Computed values

orthorhombic Pr3Zn11 in Immm, orthorhombic by r2SCAN -> reflectance (450 nm) 59 %, reflectance (550 nm) 57 %, reflectance (633 nm) 60 %, reflectance (650 nm) 61 %
rhombohedral Ga5P4Sb in R3m, rhombohedral, P = 4.5 GPa by r2SCAN -> lattice constant a 3.880 Å, lattice constant c 47.71 Å, density 4.759 g/cm³, mean distance to the nearest neighbour 2.343 Å, shortest distance from P to its first shell of neighbours 2.303 Å, longest distance from P to its first shell of neighbours 2.358 Å